Ru₁₆GaCa₇O₄₈ (space group P3̄1m) | r2SCAN | cell volume V (72 atoms): 884.9 Å³
B1 hafnium nitride | HSE06+D3 | cell volume V (Z = 4): 89.92 Å³
Mo₃NbC₄ (space group Fmm2) | PBEsol | cell volume V (32 atoms): 333.9 Å³ | volume per atom: 10.44 Å³
Y₈P₄S₃ (space group C2/m) | r2SCAN | cell volume V (Z = 2): 698.1 Å³